Computed values

| compound | symmetry | functional | result |
|---|---|---|---|
| AgZnInF6 | R3 | r2SCAN+rVV10, averaged at 300 K | mean hole effective mass m$_{h}$* 9.46 m_0 |
| PbMgSc$_{4}$S$_{8}$ | F-43m, #216 | a calculation of effective masses (r2SCAN on HSE06's structure, without spin-orbit coupling) | mean hole effective mass m$_{h}$* 0.76 m_0; minimum eigenvalue of the hole effective-mass tensor 0.76 m_0; effective hole mass m$_{h}$* along the direction of largest mass 0.76 m_0; m*$_{DOS}$,h 2.58 m_0; splitting between the top two valence bands at the VBM 1.85 eV; minimum splitting between the top two valence bands near the VBM 1.56 eV |